Calculated properties

Cd4SeTe3 [P-4m2] by r2SCAN -> cell volume V (8 atoms) 269.3 Å³
rhombohedral Bi2Se3 [R-3m] by SevenNet-l3i5+D3(BJ) (machine-learned potential) -> unit cell volume (hexagonal axes, 15 atoms) 423.9 Å³
tetragonal PbAuInO5 [P-4c2] by r²SCAN+rVV10 -> unit cell volume 386.9 Å³, number of atoms in the cell 32
monoclinic Sn2GeSi7C2 [Cm] by PBEsol -> unit cell volume (24 atoms) 436.5 Å³
tetragonal RbAg2CuS2 [I4/mmm] by r2SCAN -> conventional cell volume (Z = 2) 290.7 Å³, volume per atom 24.23 Å³
tetragonal Sc15Ru20In4Ga [I4/m] by r2SCAN -> cell volume V (80 atoms) 1291 Å³, volume per atom 16.14 Å³
demicheleite-(Cl) (BiSCl) [Pnma] by rev-vdW-DF2 -> cell volume 308.3 Å³, number of formula units Z 4
β-cristobalite-type GeO2 [I-42d] by PBEsol -> unit cell volume (12 atoms) 192.1 Å³
orthorhombic Ge3Si11 [Imm2] by Tersoff (force field) -> unit cell volume 575.5 Å³, number of atoms in the cell 28
KMg4PAs2 [P4/mmm] by optPBE-vdW -> cell volume V (8 atoms) 200.2 Å³, volume per atom 25.03 Å³
monoclinic NaScBi2Sb2 [Pm] by r2SCAN -> unit cell volume 168.6 Å³, number of atoms in the cell 6, volume per atom 28.10 Å³
cubic CeGaO3 [Pm-3m] by r2SCAN -> unit cell volume (5 atoms) 57.75 Å³
Mg3SnSi2O8 [C2/m] by HSE06 -> unit-cell volume (Z = 2) 338.3 Å³
orthorhombic Sr2MgAg [Amm2] by r2SCAN -> unit-cell volume (Z = 2) 284.2 Å³, volume per atom 35.53 Å³
1T-GeS2 [P-3m1] by rev-vdW-DF2 -> conventional cell volume 59.28 Å³, number of formula units Z 1
orthorhombic GeTi3O8 [Pmmm] by r2SCAN -> cell volume V 122.4 Å³, number of atoms in the cell 12, volume per atom 10.20 Å³